Computed values

According to r2SCAN meta-GGA, Al3CrSc3Si2 [P-62m] has a Sc 3d contribution to N(EF) in states per eV per Sc atom of 0.41, a Cr 3d contribution to N(EF) in states per eV per Cr atom of 0.66, an Al 3p contribution to N(EF) in states per eV per Al atom of 0.13 and a Si 3p contribution to N(EF) in states per eV per Si atom of 0.084.
According to r2SCAN meta-GGA, TlAlF4 [I4/mcm] has an effective mass of electrons in the (001) plane of 0.40 m₀ and an electron effective mass along c of 2.6 m₀.
According to LAK, PtRu7 [Fmm2] has an electronic density of states near the Fermi level (within about 0.2 eV) of 0.842 states/eV per atom.
According to r2SCAN meta-GGA, Pt2CaB2C [I4/mmm] has a reflectance (λ = 450 nm) of 46 %, a reflectance (λ = 550 nm) of 47 %, a reflectance (λ = 633 nm) of 48 % and a reflectance (λ = 650 nm) of 48 %.
At the r²SCAN with HSE06 band edges level, a H interstitial defect (H_i) in ordered ZnSn0.5Si0.5P2 [I-4] shows a transition level (1+/1-) above Ev of 1.28 eV and a transition level (1+/1-) below Ec of 0.67 eV.
At the r2SCAN meta-GGA level, TiTaW3 [Cm] shows a product of resistivity and electron mean free path along the least favourable axis of 12.9 ×10⁻¹⁶ Ω m².
According to r2SCAN meta-GGA, Mn5V4Ti [P4/mmm] has a local magnetic moment on Ti of -0.89 μ_B.
At the DFT (PBEsol) level, a film, in (100) orientation, of AlAg (~9 Å thick ({110} of the parent cubic lattice)) shows an electronic density of states near the Fermi level (within about 0.2 eV) of 0.398 states/eV per atom.
At the r2SCAN meta-GGA level, Al2NbHf [P4/mmm] shows a ħω_p of 5.69 eV, a root mean square (RMS) electron velocity on the Fermi surface of 6.74 ×10⁵ m/s, a ρ0 × λ of 10.7 ×10⁻¹⁶ Ω m², a lowest Drude plasma frequency of 5.64 eV, a maximum plasma energy ħω_p of 5.77 eV and a ρ0λ along the best axis of 9.70 ×10⁻¹⁶ Ω m².
At the DFT (PBEsol) level, GaNiHf [I4mm] shows a V/N of 14.9 Å³ per atom.
At the r2SCAN meta-GGA level, MoTi3N4 [I4/mmm] shows a magnetic moment per atom of 0.00 μB/atom.
At the SOGGA level, Ba2CN2BrI [Cm] (at 1.5 GPa) shows a V/N of 25.9 Å³ per atom.
At the SevenNet-l3i5 (machine-learned potential) level, Se-site Cl (Cl_Se) (next to 2 Mo and 1 Sn) in a sheet of MoSnSe4 (on 1 of 24 sublattice sites) shows an energy of substitution of -0.47 eV.
According to r²SCAN+SOC, Pd6BaGe4 [P-6m2] has an electronic density of states near the Fermi level (within about 0.4 eV) of 0.415 states/eV per atom.
At the r2SCAN meta-GGA level, AgCe3GeS7 [P63] shows a logarithmic derivative of the magnetic moment with respect to volume of 0.11 and a bulk modulus under hydrostatic loading of 64.6 GPa.
According to r²SCAN+U, Ni5ZrO10B2 [Pnma] has a bulk modulus B0 of 177 GPa.
According to r²SCAN+rVV10, Be2K3Cl8 [R-3m] has a V/N of 24.6 Å³ per atom.
According to r2SCAN meta-GGA, Ni9Cr2Nb [P4/mmm] has a magnetic moment per atom of 0.46 μB/atom.
At the r²SCAN+U level, LiNi2O4 [Imma] shows a magnetic moment per atom of 0.14 μB/atom.
At the r2SCAN meta-GGA level, Pb6CdS7 [I4/mmm] (+0.5% biaxial strain in the (001) plane) shows a lattice parameter along the a axis of 4.222 Å, a lattice constant c of 41.23 Å, a crystal density of 7.139 g/cm^3, a mean nearest-neighbour (NN) spacing of 2.775 Å, a d_min(Cd–first shell) of 2.607 Å and a longest Cd bond length in the first coordination shell of 2.986 Å.
According to the study of a defect (r²SCAN, against HSE06's band edges), a Mg interstitial defect (Mg_i) in delta′-SrSiO3 has a ΔEf of the interstitial (EF at mid-gap, μ of the pure element) of -0.04 eV.
At the DFT (PBEsol) level, Ba3SSe2 [Immm] shows a static dielectric constant of 14.4.
At the r²SCAN+U level, PuIn2TlCl6 [P21/c] shows a principal component of the electric field gradient at the thallium site of 5.67 ×10²¹ V/m², an EFG asymmetry (Tl) of 0.91, a principal component of the electric field gradient at the indium site of -1.23 ×10²¹ V/m², an EFG asymmetry (In) of 0.52, a magnitude of e²qQ/h at the In site of 23.0 MHz and a highest In NQR frequency of 3.75 MHz.
According to r²SCAN+rVV10, C10H14B2Cl4MnN2O4 [P-1] has a magnitude of e²qQ/h at the Mn site of 14.9 MHz, a highest Mn NQR frequency of 4.30 MHz, a principal component of the electric field gradient at the boron site of 2.99 ×10²¹ V/m², an EFG asymmetry (B) of 0.28, a magnitude of e²qQ/h at the B site of 2.94 MHz and a highest B NQR frequency of 1.49 MHz.
According to r2SCAN meta-GGA, CuLa2AsS5 [Cmc21] has a hole effective mass along [010] of 0.72 m₀, a hole eff. mass (c direction) of 0.79 m₀ and an a-axis hole mass mh,a of 0.89 m₀.
According to DFT (PBEsol), Zr10Al9C16 [P63/mmc] has a bulk modulus B0 of 207 GPa.
According to r²SCAN+rVV10, amorphous Ti62Ta23Sc10Zr5 oxide (remark: a learned potential made the glass) has a volumetric mass density of 5.08 g/cm^3.
According to r²SCAN+D3(BJ), VNO2F6 [Cmmm] (at a pressure of 1 GPa) (remark: without LO-TO splitting) has a highest phonon wavenumber at q = 0 (without LO–TO splitting) of 2455 1/cm.
According to r2SCAN meta-GGA, ZrSb(010) [Cmcm] (terminated by Sb over 2 Sb) has a work function φ of 4.50 eV.
At the r2SCAN meta-GGA level, Hf2ON2 [P1] shows an electron occupation of the 5d subshell per hafnium atom of 1.9, a Hf 5d-band center vs. VBM (occupied states) of -3.40 eV, an electron occupation of the 2p subshell per oxygen atom of 5.0, an O 2p-band center vs. VBM (occupied states) of -4.19 eV, an electron occupation of the 2p subshell per nitrogen atom of 4.2 and a N 2p-band center vs. VBM (occupied states) of -2.25 eV.
According to DFT (PBEsol), Ga5N3As2 [R3m] has a lowest zone-center optical phonon frequency (negative if imaginary) of 43.27 1/cm.
According to GW (G₀W₀@HSE06), ZnCd2Se2S [Cmc21] has a computed band gap Eg of 2.48 eV.